Calculated properties

Formula; Space group; Functional; Result
Th₅PSe₄; I4/mmm; r2SCAN; unit cell volume (Z = 2) 520.8 Å³
Mg₄Zn₂STe₅; P3m1; PET-MAD-S 1.6 (machine-learned potential); "unit cell volume 289.0 Å³; number of formula units Z 1; volume per atom 24.08 Å³"
Heusler LiAg₂Sn; -; MACE-MPA-0 (machine-learned potential); unit cell volume (16 atoms) 294.2 Å³
double perovskite strontium yttrium niobate; -; PBE; "unit cell volume 287.0 Å³; number of formula units Z 2"
Nb3Ir5; Cmmm; r2SCAN; "unit cell volume (Z = 2) 246.9 Å³; volume per atom 15.43 Å³"
Cd₇ZnSeTe₇; R3m; Stillinger-Weber (force field); unit cell volume (hexagonal axes, 48 atoms) 1554 Å³
NbRuCo; P6₃/mmc; PBEsol; unit cell volume (Z = 2) 80.33 Å³
Y₃PdIn₂Al₃; P6̄2m; optPBE-vdW; unit cell volume (9 atoms) 200.3 Å³
Mg2ScMoO6; C2/m; SevenNet-0 (machine-learned potential); "unit cell volume 229.2 Å³; number of formula units Z 2"
CaZn₂; P6/mmm; PBE; unit cell volume (Z = 1) 66.01 Å³
RbNaFe₂Cl₆; C2/c; r2SCAN+U+rVV10; unit cell volume (40 atoms) 1074 Å³
tungsten mononitride; P6₃mc; PET-OMAD-S (machine-learned potential); unit cell volume (Z = 2) 46.02 Å³
MgZrZn₂; Fm3̄m; LDA; "unit cell volume 259.6 Å³; number of atoms in the cell 16; volume per atom 16.22 Å³"
FrCrSe₂; R3m; PBEsol; unit cell volume (hexagonal axes, 12 atoms) 311.3 Å³
Zr₃O₄; I4̄m2; r2SCAN; "unit cell volume 171.4 Å³; number of atoms in the cell 14"
InGa₂As₃; Imm2; PBE; "unit cell volume 308.4 Å³; number of formula units Z 2"
In2ZrTe3; C2/m; PBEsol; "unit cell volume 718.4 Å³; number of atoms in the cell 24"
BaMgAu2As2; P-3m1; AM05; unit cell volume (Z = 1) 134.3 Å³
Nb₈Hf; I4/mmm; SCAN+rVV10; "unit cell volume 326.2 Å³; number of formula units Z 2"
pyrophanite (MnTiO3); R-3; HSEsol; unit cell volume (hexagonal axes, 30 atoms) 316.2 Å³
bismuth trifluoride; Pm3̄m; PBEsol; unit cell volume (4 atoms) 92.12 Å³
PbBiO2Cl; Cmcm; r2SCAN+rVV10; unit cell volume (Z = 4) 385.2 Å³
LaLuAl₂O₆; P4/mmm; PBEsol; unit cell volume (10 atoms) 102.4 Å³
InAl₂BP₄; R3m; MACE-MPA-0 (machine-learned potential); "unit cell volume (hexagonal axes, Z = 3) 476.8 Å³; volume per atom 19.87 Å³"